CInMn$_{3}$ in Pm$\bar{3}$m / r²SCAN / average linear thermal expansion coefficient at 100 K: 5.9 ×10⁻⁶ K⁻¹ / average linear thermal expansion coefficient at 200 K: 9.0 ×10⁻⁶ K⁻¹ / average linear thermal expansion coefficient at 300 K: 10.3 ×10⁻⁶ K⁻¹ / average linear thermal expansion coefficient at 400 K: 10.9 ×10⁻⁶ K⁻¹ / average linear thermal expansion coefficient at 500 K: 11.2 ×10⁻⁶ K⁻¹ / average linear thermal expansion coefficient at 700 K: 11.5 ×10⁻⁶ K⁻¹